We ran PBEsol on monoclinic SnNb$_2$O$_6$ (C2/c, no. 15) and found that its conventional cell volume (36 atoms) is 463.8 Å³.
When Sn4Hg2SeS2Te3 (Pm) is calculated with r2SCAN, the volume of the unit cell is 365.1 Å³ and the number of atoms in the cell is 12.